Calculated properties

Compound & Symmetry & Functional & Remark & Result \\
\hline
Hf2VTe6 & C2/m & HSE06+D3(BJ) & other calculations of this phase find no net moment & total magnetic moment per formula unit 1.57 μB \\
Cs2S2 & P63/mmc & r²SCAN+rVV10 & - & magnetic moment 0.00 μB per formula unit \\
AgZn$_2$InS$_4$ & #164 & r²SCAN+rVV10 & - & magnetic moment 0.00 μB per formula unit \\
NaAg$_2$SbBr$_8$ & #10 & r²SCAN+rVV10 & - & total magnetic moment per formula unit 0.62 μB \\
tetragonal YC2 & I4/mmm & r2SCAN meta-GGA & - & magnetic moment 0.00 μB per formula unit \\
MnPt$_5$ & #10 & HSEsol & another spin order may be lower & total magnetic moment 5.73 μB per formula unit \\
BaLaCuS$_3$ & #11 & r2SCAN meta-GGA & - & total spin moment 0.00 μB/formula unit \\
CoNi$_3$Cu$_2$ & #99 & GAM & another spin order may be lower & magnetic moment 3.49 μB per formula unit \\
Fe$_5$Ir & #65 & OFR2 & - & total magnetic moment per formula unit 13.39 μB \\
LaHfO$_2$(AsO$_4$) & #7 & r²SCAN+rVV10 & - & total spin moment 0.00 μB/formula unit \\
AuSb2As & P4mm & r2SCAN meta-GGA & - & net magnetic moment 0.00 μB per formula unit \\
CrRhPtPd & #99 & HSE06 hybrid DFT & - & magnetic moment 0.00 μB per formula unit \\
Ca3WO6 & R-3 & r²SCAN+rVV10 & - & magnetic moment per formula unit 0.00 μB \\
Rb$_2$CuCl$_4$ & #64 & r²SCAN0 & - & net magnetic moment 1.00 μB per formula unit \\
Ti$_6$CrFe$_5$N$_2$ & #74 & r2SCAN meta-GGA & - & net magnetic moment 6.09 μB per formula unit \\
Pb$_3$SnTe$_4$ & #123 & HSEsol & - & magnetic moment 0.00 μB per formula unit \\